Calculations on electrons in KCd(CO3)F (space group P-6c2) with HSE06 + spin-orbit coupling yield a highest power factor over relaxation time (300 K) of 3.1 ×10¹⁰ W/(m K² s), a highest power factor over relaxation time (600 K) of 8.8 ×10¹⁰ W/(m K² s) and a highest power factor over relaxation time (900 K) of 16 ×10¹⁰ W/(m K² s).

Calculations on holes in BaGe2O7Zr (space group C2) with r2SCAN + spin-orbit coupling yield a highest power factor over relaxation time (300 K) of 15 ×10¹⁰ W/(m K² s), a highest power factor over relaxation time (600 K) of 23 ×10¹⁰ W/(m K² s) and a highest power factor over relaxation time (900 K) of 23 ×10¹⁰ W/(m K² s).

With HSE06 + spin-orbit coupling, we obtain for electrons in ordered Zr0.75Ti0.25S2 (space group R-3m) a highest power factor over relaxation time (300 K) of 12 ×10¹⁰ W/(m K² s), a highest power factor over relaxation time (600 K) of 37 ×10¹⁰ W/(m K² s) and a highest power factor over relaxation time (900 K) of 62 ×10¹⁰ W/(m K² s).

With hybrid DFT (HSE06), we obtain for electrons in holmium aluminum borate (space group R32) a highest power factor over relaxation time (300 K) of 13 ×10¹⁰ W/(m K² s), a highest power factor over relaxation time (600 K) of 20 ×10¹⁰ W/(m K² s) and a highest power factor over relaxation time (900 K) of 20 ×10¹⁰ W/(m K² s).

Calculations on holes in Se3SnSr2 (space group Immm) with HSE06 + spin-orbit coupling yield a highest power factor over relaxation time (300 K) of 43 ×10¹⁰ W/(m K² s), a highest power factor over relaxation time (600 K) of 74 ×10¹⁰ W/(m K² s) and a highest power factor over relaxation time (900 K) of 87 ×10¹⁰ W/(m K² s).

Calculations on holes in WMoS4 (space group Amm2) with HSE06 + spin-orbit coupling yield a highest power factor over relaxation time (300 K) of 4.0 ×10¹⁰ W/(m K² s), a highest power factor over relaxation time (600 K) of 14 ×10¹⁰ W/(m K² s) and a highest power factor over relaxation time (900 K) of 27 ×10¹⁰ W/(m K² s).

With r2SCAN + spin-orbit coupling, we obtain for holes in TaNiP (space group Pnma) (remark: The undoped crystal's own electrons and holes change the coefficient by 10 μV/K or more up to 10²¹ per cm³ at 300 K, up to 10²¹ at 600 K and up to 10²¹ at 900 K, and the second set's often at heavier doping and lower temperature too. Those values hang on the overlap, and on giving electrons and holes the same relaxation time. r2SCAN can close a real gap. HSE06 gives these bands no gap) a highest power factor over relaxation time (300 K) of 17 ×10¹⁰ W/(m K² s), a highest power factor over relaxation time (600 K) of 29 ×10¹⁰ W/(m K² s) and a highest power factor over relaxation time (900 K) of 17 ×10¹⁰ W/(m K² s).

With r2SCAN + spin-orbit coupling, we obtain for holes in half-Heusler NiSbSc (remark: The undoped crystal's own electrons and holes change the coefficient by 10 μV/K or more up to 10¹⁹ per cm³ at 600 K and up to 10²⁰ at 900 K, and the second set's often at heavier doping and lower temperature too. Those values hang on the gap, and on giving electrons and holes the same relaxation time. HSE06 gives these bands a gap of 0.35 eV) a highest power factor over relaxation time (300 K) of 11 ×10¹⁰ W/(m K² s), a highest power factor over relaxation time (600 K) of 31 ×10¹⁰ W/(m K² s) and a highest power factor over relaxation time (900 K) of 55 ×10¹⁰ W/(m K² s).

With HSE06 + spin-orbit coupling, we obtain for electrons in layered double perovskite CdCl12Cs4Sb2 a highest power factor over relaxation time (300 K) of 8.2 ×10¹⁰ W/(m K² s), a highest power factor over relaxation time (600 K) of 16 ×10¹⁰ W/(m K² s) and a highest power factor over relaxation time (900 K) of 18 ×10¹⁰ W/(m K² s).

Calculations on electrons in potassium hexafluoroniobate (space group P42/mcm) with r2SCAN + spin-orbit coupling (remark: The electrons are so heavy that they may hop rather than move in bands, which the calculation assumes) yield a highest power factor over relaxation time (300 K) of 2.4 ×10¹⁰ W/(m K² s), a highest power factor over relaxation time (600 K) of 1.5 ×10¹⁰ W/(m K² s) and a highest power factor over relaxation time (900 K) of 1.0 ×10¹⁰ W/(m K² s).

Calculations on holes in αII-vanadyl phosphate with r2SCAN + spin-orbit coupling (remark: The holes are so heavy that they may hop rather than move in bands, which the calculation assumes) yield a highest power factor over relaxation time (300 K) of 23 ×10¹⁰ W/(m K² s), a highest power factor over relaxation time (600 K) of 28 ×10¹⁰ W/(m K² s) and a highest power factor over relaxation time (900 K) of 29 ×10¹⁰ W/(m K² s).